Computed values

Crystal & Symmetry & Functional & Result \\
\hline
SrPdZn2 & R3m, rhombohedral & r2SCAN & unscreened free-carrier plasma energy ħω_p 5.67 eV; unscreened plasma energy (minimum over polarisation directions) 3.32 eV; lowest-energy plasmon 6.84 eV; −Re(ε)/Im(ε) at a wavelength of 633 nm 1.8; percentage of solar radiation absorbed by an opaque slab 29 %; luminous transmittance T_lum for a 10 nm thin film 55 % \\
SrCl2 (110) on top of t-HfO2 (100), coincidence cell 2 & - & r2SCAN+rVV10 with HSE06 band edges & valence band offset Ev(SrCl2) − Ev(HfO2) -0.413 eV; conduction band offset Ec(SrCl2) − Ec(HfO2) -0.0706 eV \\